DFT results

With GGA-PBEsol, we obtain for YZnNiGe2 (space group I-4m2) a unit cell volume (10 atoms) of 164.1 Å³ and a volume per atom of 16.41 Å³. Calculations on inverse Heusler GaNiFe₂ with r²SCAN yield a cell volume (16 atoms) of 187.4 Å³. With GGA-PBE, we obtain for AlGaInAs₃ (space group P3m1, #156) a unit-cell volume (6 atoms) of 153.4 Å³. Calculations on NaAsSe₂ (space group Pbca, #61) with HSEsol yield a cell volume V (Z = 16) of 1663 Å³. Calculations on CuIn8Sn (space group P4/mmm) with r²SCAN yield a volume of the unit cell of 494.0 Å³, a number of formula units Z of 2 and a volume per atom of 24.70 Å³. Calculations on magnesium hydride (space group Fm3̄m, #225) with GGA-PBEsol yield a cell volume (Z = 4) of 105.1 Å³. Calculations on Cd₂CaSrP₃ (space group Cm, #8) with HSE yield a volume of the unit cell (Z = 4) of 658.1 Å³. Calculations on CsO₃Br (space group R3m, #160) with LAK yield a unit cell volume (hexagonal axes, 15 atoms) of 296.3 Å³. With TM, we obtain for 2H-CuYO₂ (space group P6₃/mmc, #194) a conventional cell volume of 122.6 Å³, a number of atoms in the cell of 8 and a volume per atom of 15.32 Å³. With GGA-PBE, we obtain for Ca2BeP2 (space group Ibam) a cell volume (Z = 4) of 404.0 Å³. With r²SCANh, we obtain for Zn₂CaAs₂ (space group P3̄m1, #164) a conventional cell volume (Z = 1) of 104.0 Å³ and a volume per atom of 20.81 Å³. With r²SCAN+rVV10, we obtain for BaIrNiGa (space group R3m) a unit cell volume (hexagonal axes, Z = 3) of 262.7 Å³. With r²SCAN, we obtain for Lu2Ge2Te7 (space group C2/m) a cell volume (Z = 2) of 803.5 Å³. Calculations on KRbSeS (space group P3m1, #156) with MACE-MPA-0 (machine-learned potential) yield a volume of the unit cell of 144.2 Å³ and a number of formula units Z of 1. Calculations on MoWSe₄ (space group Pmmn, #59) with PBE+D3(BJ) yield a unit cell volume of 237.7 Å³ and a number of formula units Z of 2. Calculations on Ti2VO4 (space group C2/m) with HSE yield a unit-cell volume (14 atoms) of 154.7 Å³ and a volume per atom of 11.05 Å³. Calculations on Ta₂Co₂O₇ (space group C2/m, #12) with r²SCAN+U yield a unit-cell volume (22 atoms) of 295.0 Å³. Calculations on PbCu₂O₂ (space group C2/c, #15) with HISS yield a cell volume V of 307.0 Å³, a number of atoms in the cell of 20 and a volume per atom of 15.35 Å³. With GGA-PBEsol, we obtain for La2Sb (space group I4/mmm) a unit cell volume of 376.5 Å³ and a number of atoms in the cell of 12. With PET-OMAD-S (machine-learned potential), we obtain for Al₅P₂As₂Sb (space group R3m, #160) a unit cell volume (hexagonal axes, 30 atoms) of 688.9 Å³ and a volume per atom of 22.96 Å³. With PET-MAD-S 1.6 (machine-learned potential), we obtain for Ag9InSnBi (space group P3m1) a unit-cell volume of 233.2 Å³ and a number of formula units Z of 1. Calculations on strontium copper tungstate (space group I4/m, #87) with HSE yield a unit cell volume of 248.2 Å³, a number of formula units Z of 2 and a volume per atom of 12.41 Å³. Calculations on GaInS₂ (space group R3m, #160) with PBE+D3(BJ) yield a volume of the conventional unit cell (hexagonal axes, 12 atoms) of 284.6 Å³ and a volume per atom of 23.71 Å³. With r²SCAN, we obtain for B2 RhGa (space group Pm-3m) a unit cell volume of 27.08 Å³ and a number of atoms in the cell of 2.